According to HSE, SnGa<sub>3</sub>In [P-1] has a theoretical energy gap of 0.00 eV.
At the r²SCAN level, Co<sub>3</sub>Sc<sub>4</sub>B<sub>4</sub> [P6/mmm] (remark: the magnetic order is undecided) shows a max. atomic moment of 1.64 Bohr magnetons, a magnetization of 0.00 T, a magnitude of the spin polarization at the Fermi level of 0.00 % and a min(E<sub>non</sub>-FM) − E<sub>FM</sub> of -2 meV per magnetic atom.
At the r²SCAN level, Mg2BiSbO6 [R-3] shows a CBM effective mass of 0.79 m_e.
At the r²SCAN level, CuPdSrSbAs [P4/nmm] shows an average Bader charge of Sr of 1.43 e, an average Bader charge of Pd of -0.50 e, an average Bader charge of Cu of -0.06 e, an average Bader charge of Sb of -0.60 e and an average Bader charge of As of -0.27 e.
At the r²SCAN level, AlPd<sub>2</sub>Ca<sub>2</sub> [C2/c] (remark: without LO-TO splitting) shows a highest phonon wavenumber at q = 0 (without LO–TO splitting) of 328 cm⁻¹.
According to r²SCAN, NaZn2BO4 [I-42m] has an E<sub>hull</sub> of 33 meV/atom, a cohesive energy E<sub>c</sub> of 4.70 eV/atom and a density ρ of 4.76 g/cm³.
According to r2SCAN+rVV10, SnO<sub>2</sub>(110) on BaSe(100) has an ideal work of separation of 0.78 J/m^2, a closest atomic contact across the interface of 2.95 Å and an interface dipole Δ of 1.40 eV.
According to r2SCAN+rVV10, Zr<sub>5</sub>Te<sub>6</sub> [P-3m1] has a percent a-axis strain at 1% volumetric strain of 0.34 and a percentage change in lattice constant c for a volume change of 1% of 0.31.
According to r2SCAN+rVV10, C2H6AlCl3Se [Pbcm] has an energy separation between the two highest valence bands of 0.00 eV.
At the HLE17 level, YLi<sub>3</sub>Sb<sub>2</sub> [P-3m1] (remark: doubtful: the gap is so narrow that the bands may be crossed or inverted) shows a theoretical energy gap of 0.12 eV.
At the PET-OMAD-S (machine-learned potential) level, BiZn<sub>2</sub>CdSb [P-3m1] (under biaxial strain of -0.5% in the (0001) plane) shows a volume of 24.2 Å³ per atom.
At the r2SCAN+rVV10 level, SnS<sub>2</sub> [R-3m] shows a volume of 23.1 Å³ per atom.